Simulation summary

When Ta<sub>2</sub>HfO<sub>7</sub> (Ima2) is calculated with r2SCAN, the magnetic moment per formula unit is 0.00 μB.

We ran r²SCAN+D4 on Li2LaBiTe (R-3m) and found that its magnetic moment per formula unit is 0.00 μB.

When CrCo<sub>3</sub>NaS<sub>5</sub> (Cm) is calculated with r2SCAN, the magnetic moment per formula unit is 0.00 μB.

When In<sub>4</sub>AuPtLi (P4/mmm) is calculated with r2SCAN, the magnetic moment per formula unit is 0.00 μB.

We ran HSE06 on CoMn<sub>2</sub>Ge (F-43m) (remark: doubtful: the run may have ended in a false, metastable or unconverged electronic or spin state) and found that its magnetic moment per formula unit is 9.01 μB.

When UPd2Ge2 (I4/mmm) is calculated with LDA (VWN) (remark: not the ground state), the magnetic moment per formula unit is 2.09 μB.

When CaFe3(CO3)4 (R3) is calculated with r²SCAN+U, the magnetic moment per formula unit is 0.00 μB.

When NiO (Fm-3m) is calculated with rVV10 (remark: not the ground state), the magnetic moment per formula unit is 1.85 μB.

When EuCd<sub>2</sub>Sb<sub>2</sub> (P-3m1) is calculated with PBEsol+SOC, the magnetic moment per formula unit is 6.92 μB.

We ran r2SCAN on TlPd<sub>5</sub>Se (P4/mmm) and found that its magnetic moment per formula unit is 0.00 μB.

When GaCuPt<sub>2</sub> (Pmmn) is calculated with r2SCAN, the magnetic moment per formula unit is 0.00 μB.

We ran PBE+U on cobalt niobate (Pbcn) and found that its magnetic moment per formula unit is 3.00 μB.

We ran PBEsol on Fe<sub>2</sub>PBr (R-3m) (remark: another spin order may be lower) and found that its magnetic moment per formula unit is 1.97 μB.

We ran r2SCAN on Zn<sub>3</sub>CoMnBe<sub>3</sub> (P-4m2) (remark: another spin order may be lower) and found that its magnetic moment per formula unit is 3.55 μB.

We ran r2SCAN on LiBPO4F (Cc) and found that its magnetic moment per formula unit is 0.00 μB.

When PdFe<sub>3</sub> (P-6m2) is calculated with WC (remark: another spin order may be lower), the magnetic moment per formula unit is 8.54 μB.

We ran HISS on ZrV<sub>2</sub>S<sub>5</sub>Te (P3m1) (remark: another spin order may be lower) and found that its magnetic moment per formula unit is 2.00 μB.

When TcCr<sub>2</sub>MnO<sub>6</sub> (R3) is calculated with r²SCAN+U, the magnetic moment per formula unit is 8.0 μB.

We ran r²SCAN+rVV10 on Sn<sub>4</sub>TiS<sub>6</sub> (Cc) and found that its magnetic moment per formula unit is 0.00 μB.

We ran r2SCAN on Ni<sub>6</sub>CrHf (Pmm2) and found that its magnetic moment per formula unit is 0.00 μB.

When BiPt<sub>2</sub>Y<sub>3</sub>Pr<sub>2</sub> (I-42m) is calculated with PBEsol (remark: 4f moments left out), the magnetic moment per formula unit is 0.00 μB.

When Lu<sub>2</sub>TlTe<sub>6</sub> (I4/mmm) is calculated with vdW-DF-cx, the magnetic moment per formula unit is 0.00 μB.

We ran HSE06 on dicesium hexachloroplutonate (P-3m1) and found that its magnetic moment per formula unit is 4.00 μB.

When Co<sub>5</sub>Ba<sub>2</sub>P<sub>4</sub> (C2/m) is calculated with r2SCAN, the magnetic moment per formula unit is 0.00 μB.

When CaTa4O11 (P6322) is calculated with HSE06, the magnetic moment per formula unit is 0.00 μB.

We ran r2SCAN on Ba11PbBi8Te4O36 (P1) and found that its magnetic moment per formula unit is 0.00 μB.

We ran r2SCAN on Cr2CoB2 (Immm) and found that its magnetic moment per formula unit is 0.00 μB.

We ran r2SCAN on BiV<sub>3</sub>Ag<sub>2</sub>O<sub>8</sub> (P2/c) (remark: another spin order may be lower) and found that its magnetic moment per formula unit is 2.00 μB.

We ran PBE on Ta<sub>4</sub>HfB<sub>4</sub>C (Immm) and found that its magnetic moment per formula unit is 0.00 μB.

We ran HSE12s on Cr<sub>2</sub>SrSb<sub>2</sub> (P-3m1) (remark: another spin order may be lower) and found that its magnetic moment per formula unit is 8.0 μB.

We ran r2SCAN on KLi2Ba2H5Cl2 (I4/mmm) and found that its magnetic moment per formula unit is 0.00 μB.

We ran optB88-vdW on FeNiB (Fmmm) and found that its magnetic moment per formula unit is 1.80 μB.